First-principles data

| Crystal | Space group | System | Theory | Remark | Surface energy [J/m²] |
|---|---|---|---|---|---|
| Ta<sub>2</sub>Mn<sub>3</sub>Al | No. 166 | (01-12) surface plane | r2SCAN | - | 2.6 |
| Mg<sub>2</sub>GaAlO<sub>5</sub> | No. 46 | (411) surface plane | r2SCAN | - | 1.6 |
| ZrTi<sub>2</sub>Mn<sub>3</sub> | No. 160 | (0001) surface plane | r2SCAN | - | 2.1 |
| tetragonal AgGaS<sub>2</sub> | - | (211) surface plane | r2SCAN | - | 0.6 |
| LiTl2FeF6 | Fm-3m | (110) surface | r2SCAN | - | 0.3 |
| Mg2SnSeI4 | Cmcm | (011) surface | r2SCAN | perhaps lowered by a distortion | 0.1 |
| marshite (CuI) | - | (100) surface plane | r2SCAN+rVV10 | - | 0.2 |
| Al<sub>8</sub>SbAs<sub>7</sub> | No. 216 | (311) surface plane | r2SCAN | - | 1.0 |
| Tl<sub>2</sub>PdBr<sub>4</sub> | No. 123 | (110) surface plane | r2SCAN+rVV10 | - | 0.3 |
| Sc<sub>2</sub>TiB<sub>6</sub> | No. 191 | (10-10) surface plane, 18.5 Å thin film | r2SCAN+D3(BJ)-ATM | - | 3.3 |
| Ca2RhO5 | Pna21 | (110) surface | r2SCAN | - | 0.8 |
| TiNbC<sub>2</sub> | No. 166 | (0001) surface plane, terminated by half a layer of Ti, with C beneath | r2SCAN | - | 3.9 |
| Ag<sub>2</sub>MgGeTe<sub>4</sub> | No. 121 | (001) surface plane | r2SCAN+rVV10 | - | 0.3 |
| TiCuSi<sub>2</sub> | No. 129 | (100) surface plane, TiCuSi<sub>2</sub>-terminated, with TiCuSi<sub>2</sub> beneath | r2SCAN | - | 2.1 |
| V<sub>2</sub>Te<sub>9</sub> | No. 15 | (010) surface plane, terminated by 3 Te, with 2 Te beneath | r2SCAN+rVV10 | - | 0.2 |
| Y<sub>3</sub>GaTe<sub>6</sub> | No. 36 | (021) surface plane | r2SCAN | - | 0.4 |